| formula | space group | theory | modulus of rigidity (G) [GPa] | E [GPa] | ν | density [g/cm3] | bulk modulus of elasticity [GPa] | elastic anisotropy (universal index) |
|---|---|---|---|---|---|---|---|---|
| selenium disulfide (SeS2) | P1 | r²SCAN+rVV10 | 6.2 | 15.6 | 0.25 | 2.90 | 10.0 | 1.6 |
| C7H9N2NaO6 | P-1 | r²SCAN+rVV10 | 10.6 | 27.8 | 0.31 | 1.75 | 22.3 | 1.8 |